First-principles data

With r²SCAN+rVV10 and r²SCAN, we obtain for Cs$_{2}$O$_{2}$ (space group Immm, #71) a mean longitudinal polar phonon of 33 meV.
With r2SCAN, we obtain for KLiPO$_{3}$F·H$_{2}$O (space group P2$_{1}$/c, #14) a volume of 12 Å³ per atom.
Calculations on Cs$_{2}$Ca$_{3}$(SO$_{4}$)$_{4}$ (space group P2$_{1}$/c, #14) with HSE06 yield a calculated band gap of 7.2 eV.
With r²SCAN with HSE06 band edges, we obtain for Ga on the Cu site in α-CuGaO$_{2}$ (in the growth environment that most promotes this defect) (remark: further charges may be stable) a formation energy with Fermi level in mid gap of 3.05 eV.
Calculations on LaCu4Zn2 (space group I4/mmm) with r2SCAN yield a formation energy of -0.2 eV per atom.
With r²SCAN+rVV10, we obtain for MgCd$_{5}$Cl$_{12}$ (space group C2/m, #12) an energy above hull of 4 meV/atom, a cohesive energy of 2.90 eV/atom and a density of 3.85 g/cm³.
With r²SCAN with HSE06's shift, we obtain for a-Ge$_{28}$Te$_{36}$Se$_{36}$ (at.%) (remark: a learned potential made the glass) a refractive index at 1550 nm of 3.149.
Calculations on TbCuB$_{5}$O$_{10}$ (space group Ibam, #72) with r²SCAN+U yield a net moment without 4f moments of 1 μB per formula unit and a magnetisation without 4f moments of 0.069 T.
Calculations on Sn$_{3}$Se$_{2}$S (space group Immm, #71) with r²SCAN+rVV10 yield a mean Bader charge (Sn) of 0.96 e, a mean Bader charge (Se) of -0.92 e and a mean Bader charge (S) of -1.04 e.
With HSE06 + SOC, we obtain for BaYAuTeSe2 (space group Cmcm) a undoped Seebeck coefficient (900 K) of 121 μV/K.
Calculations on BaZnBi3 (space group Pmn21) with r²SCAN+rVV10 yield a resistivity times mean free path along worst axis of 41.0 ×10⁻¹⁶ Ω m².
Calculations on double perovskite La$_{2}$NiOsO$_{6}$ with r2SCAN yield a volume of 12 Å³ per atom.
Calculations on zinc-blende VN (space group F-43m) (double counting: fixed, bands: pbesol, kelvin: 600) with PBEsol+DMFT at 600 K with a fixed double counting yield a magnetic ions' share of the states at the poorer edge of the gap by DMFT, taken as 0 if there is no gap or a wide band sets it of 0.00 %.
Calculations on Zn2MnO4 (space group P4322) (at 600 K) with r²SCAN+U yield a cubic forces at classical thermal displacements percent of harmonic of 21, a four phonon percent of heat carrying phonons scattering of 10 and a tunnelling percent of conductivity of 12.
With HSE06 with spin-orbit coupling, we obtain for AcBi3S6 (space group P21/m) an excess of the least direct gap over the band gap by HSE06 with spin-orbit coupling of 0.05 eV and a narrowing of HSE06's band gap by spin-orbit coupling of 0.62 eV.
Calculations on Sc$_{2}$Fe$_{9}$Ga (space group P4/mmm, #123) with r2SCAN (remark: doubtful: it includes the strain energy of another functional's geometry) yield a formation energy of 0.0 eV per atom.
Calculations on USCl9 (space group P212121) with r²SCAN+rVV10 yield a volume of 28 Å³ per atom.
With r²SCAN + SOC, we obtain for delta-GeS$_{2}$ a valence spin splitting of 0.00 meV, a valence spin splitting coefficient α of 0.00 eV Å, a conduction spin splitting of 0.00 meV and a conduction spin splitting coefficient α of 0.00 eV Å.
With r²SCAN with HSE06 band edges, we obtain for a substitutional Si impurity at the Al site in Ruddlesden-Popper SrLa$_{2}$Al$_{2}$O$_{7}$ (in the growth environment that most promotes this defect) (remark: further charges may be stable) a formation energy with Fermi level at valence band top (charge +1) of -2.06 eV and a formation energy with Fermi level at valence band top (charge 0) of 2.29 eV.
With r²SCAN+rVV10 with HSE06 band edges, we obtain for O on P's site in SrCa2P2 (space group P-3m1) (in the growth that favours it most) a formation energy with Fermi level at valence band top (charge +1) of -0.15 eV, a formation energy with Fermi level at valence band top (charge 0) of 1.66 eV and a formation energy with Fermi level at valence band top (charge -1) of 4.07 eV.
With r2SCAN, we obtain for LaSF (space group P63/mmc) (remark: without LO-TO splitting) a highest zone-center phonon frequency of 328 cm⁻¹.
Calculations on holes in YPtSb (space group F-43m, #216) with HSE06 + SOC yield a Seebeck coefficient at 300 K (doping 1e+18 per cm³) of 350 μV/K, a Seebeck coefficient at 300 K (doping 1e+19 per cm³) of 167 μV/K and a Seebeck coefficient at 300 K (doping 1e+20 per cm³) of 51 μV/K.
Calculations on Se vacancy in Er2MgSe4 (space group Fd-3m) (in the growth that favours it most) with r²SCAN+rVV10 with HSE06 band edges (remark: further charges may be stable) yield a formation energy with Fermi level in mid gap of 0.78 eV.
With r²SCAN+rVV10, we obtain for C$_{7}$H$_{15}$NO$_{4}$ (space group P2$_{1}$, #4) an electrons per atom (filled shells, C 2p) of 2.8, a band centre from the valence band top (filled shells, C 2p) of -4.74 eV, an electrons per atom (filled shells, H 1s) of 0.6, a band centre from the valence band top (filled shells, H 1s) of -5.18 eV, an electrons per atom (filled shells, O 2p) of 4.8 and a band centre from the valence band top (filled shells, O 2p) of -2.62 eV.